| Formula | Symmetry | System | Theory | Remark | Transverse sound velocity v_t of the polycrystalline aggregate [km/s] | Debye temperature (elastic) [K] |
|---|---|---|---|---|---|---|
| ordered Sc0.5Al0.5N | P3m1 | ε_biax = +0.8% in the (0001) plane | DFT-PBEsol | - | 4.171 | 604.1 |
| Zr2VN3 | I4/mmm | - | DFT-PBEsol | not the ground state | 4.546 | 678.2 |
| AgLi3 | Pm-3m | - | DFT-PBEsol | - | 1.944 | 255.7 |
| AlBPSb | P3m1 | - | DFT-PBEsol | - | 3.781 | 465.4 |
| Zr4CN3 | Pm-3m | - | PET-OMAD-S (machine-learned potential) | - | 4.418 | 637.4 |
| ordered Mo0.5W0.5Si2 | Cmmm | - | DFT-r2SCAN | - | 4.998 | 688.7 |
| Hf4C3N | Pm-3m | - | PET-OMAD-S (machine-learned potential) | - | 3.610 | 518.8 |
| ordered AgIn0.5Ga0.5Te2 | I-4 | - | DFT-PBEsol | - | 1.637 | 173.6 |